crystal	space group	method	V/N [A^3/atom]
monoclinic As2 Ga2 In1 N1	Cm	DFT-PBEsol	19.7
monoclinic sodium silver gold carbide Na₃Ag₂AuC₆	C2/m	r2SCAN+SOC	18.2
tetragonal Ca1 P1 Pd2 Si1	I4mm	DFT-r2SCAN	17.0
Y6SiTe5	C2/m	r2SCAN+rVV10	28.5